Sb-doped ZrSi(001)/Si(111) interface (Sb on Si site), 0.49×10¹⁴/cm²; r²SCAN (remark: the Fermi level reaches a band edge; an idealized interface; this method failed its lab check); ΔSBH for electrons (doped − undoped) -0.09 eV
Sc_Pt substitutional defect at the interface between PtSi(001) and Si(001), 0.84×10¹⁴/cm²; r²SCAN (remark: another sort of site lies lower; the Fermi level reaches a band edge; an idealized interface; this method failed its lab check); ΔSBH for electrons (doped − undoped) -0.01 eV